First-principles data

With DFT (r2SCAN), we obtain for Al₃AgCe in I4mm, tetragonal a resistivity–mean free path product along the worst axis of 28.2 ×10⁻¹⁶ Ω m². Calculations on AuNb₅Ti₆ in Immm, orthorhombic with DFT (r2SCAN) yield a resistivity–mean free path product along the worst axis of 14.3 ×10⁻¹⁶ Ω m². Calculations on Sn₂PtRhBa in P4/nmm, tetragonal with DFT (r2SCAN) yield a resistivity–mean free path product along the worst axis of 45.1 ×10⁻¹⁶ Ω m² and a spin polarization of the current of 7 %. With DFT (r2SCAN), we obtain for MgSiB in R3m, rhombohedral a resistivity–mean free path product along the worst axis of 16.3 ×10⁻¹⁶ Ω m². Calculations on HfLaBa₂O₆ in C2/m, monoclinic with DFT (r2SCAN) yield a resistivity–mean free path product along the worst axis of 33.2 ×10⁻¹⁶ Ω m² and a spin polarization of the current of -100 %. With DFT (r2SCAN), we obtain for SnZnMg₆ in Amm2, orthorhombic a resistivity–mean free path product along the worst axis of 13.3 ×10⁻¹⁶ Ω m². With DFT (r2SCAN), we obtain for Zn₁₂Ag₅Sr₂ in R3̄m, rhombohedral a resistivity–mean free path product along the worst axis of 16.7 ×10⁻¹⁶ Ω m². With DFT (r2SCAN), we obtain for Ag₁₇Ca₂ in R3̄m, rhombohedral a resistivity–mean free path product along the worst axis of 15.1 ×10⁻¹⁶ Ω m². Calculations on Al₅Pt₃Sr in Cmcm, orthorhombic with DFT (r2SCAN) yield a resistivity–mean free path product along the worst axis of 40.4 ×10⁻¹⁶ Ω m². With DFT (r2SCAN), we obtain for Sn₃Pd₁₂Te in P4/mmm, tetragonal a resistivity–mean free path product along the worst axis of 43.6 ×10⁻¹⁶ Ω m². Calculations on Al₃Ru₂La in Cmcm, orthorhombic with DFT (r2SCAN) yield a resistivity–mean free path product along the worst axis of 19.0 ×10⁻¹⁶ Ω m². With DFT (r2SCAN), we obtain for Gd2Rh5B4 in Fmmm a resistivity–mean free path product along the worst axis of 33.6 ×10⁻¹⁶ Ω m² and a spin polarization of the current of 34 %. Calculations on Al₃AuCa₃ in C2/m, monoclinic with DFT (r2SCAN) yield a resistivity–mean free path product along the worst axis of 30.3 ×10⁻¹⁶ Ω m². Calculations on Ir₂Fe in Cmcm, orthorhombic with DFT (r2SCAN) yield a resistivity–mean free path product along the worst axis of 17.9 ×10⁻¹⁶ Ω m². With DFT (r2SCAN), we obtain for Ho2Ti3Si4 in P41212 a resistivity–mean free path product along the worst axis of 53.6 ×10⁻¹⁶ Ω m² and a spin polarization of the current of 9 %. With DFT (r2SCAN), we obtain for ZnAg₂Ca₃ in Cmmm, orthorhombic a resistivity–mean free path product along the worst axis of 10.9 ×10⁻¹⁶ Ω m². Calculations on PdNiP in P4/nmm, tetragonal with DFT (r2SCAN) yield a resistivity–mean free path product along the worst axis of 10.7 ×10⁻¹⁶ Ω m². Calculations on Sc2Rh5ZnB2 in P4/mbm with DFT (r2SCAN) yield a resistivity–mean free path product along the worst axis of 25.2 ×10⁻¹⁶ Ω m². Calculations on Pt₄Pd₃Hf in Immm, orthorhombic with DFT (r2SCAN) yield a resistivity–mean free path product along the worst axis of 22.3 ×10⁻¹⁶ Ω m². With DFT (r2SCAN), we obtain for Al₄Cu₃PdY₂ in P4̄m2, tetragonal a resistivity–mean free path product along the worst axis of 16.7 ×10⁻¹⁶ Ω m². Calculations on SrAcPd2 in Amm2 with DFT (r2SCAN) yield a resistivity–mean free path product along the worst axis of 21.2 ×10⁻¹⁶ Ω m². With r2SCAN+rVV10, we obtain for La₄SbTeS₂ in Imma, orthorhombic a resistivity–mean free path product along the worst axis of 38.3 ×10⁻¹⁶ Ω m². Calculations on Au₃RhY₄ in P4/mmm, tetragonal with DFT (r2SCAN) yield a resistivity–mean free path product along the worst axis of 14.4 ×10⁻¹⁶ Ω m². With DFT (r2SCAN), we obtain for Ga₄Pd₃Ni in R3, rhombohedral a resistivity–mean free path product along the worst axis of 17.6 ×10⁻¹⁶ Ω m². With DFT (r2SCAN), we obtain for Pt₂IrCa₈ in Cm, monoclinic a resistivity–mean free path product along the worst axis of 54.4 ×10⁻¹⁶ Ω m². With DFT (r2SCAN), we obtain for TiRh2Cu in Pmmn a resistivity–mean free path product along the worst axis of 11.4 ×10⁻¹⁶ Ω m². With r2SCAN+rVV10, we obtain for VMn₂Tl₃Te₆ in C2/m, monoclinic a resistivity–mean free path product along the worst axis of 46.9 ×10⁻¹⁶ Ω m² and a spin polarization of the current of 27 %. Calculations on La₃CO₂ in P3̄m1, trigonal with DFT (r2SCAN) yield a resistivity–mean free path product along the worst axis of 35.8 ×10⁻¹⁶ Ω m². Calculations on HgPd₅As in P4/mmm, tetragonal with DFT (r2SCAN) yield a resistivity–mean free path product along the worst axis of 15.7 ×10⁻¹⁶ Ω m². With DFT (r2SCAN), we obtain for Al₂Ga₃Sc₃ in Cmcm, orthorhombic a resistivity–mean free path product along the worst axis of 24.0 ×10⁻¹⁶ Ω m². With DFT (r2SCAN), we obtain for Sr2Ca2Cu3GaO9 in Ima2 a resistivity–mean free path product along the worst axis of 963 ×10⁻¹⁶ Ω m². Calculations on AuMg₂Ge in P4/mmm, tetragonal with DFT (r2SCAN) yield a resistivity–mean free path product along the worst axis of 9.27 ×10⁻¹⁶ Ω m².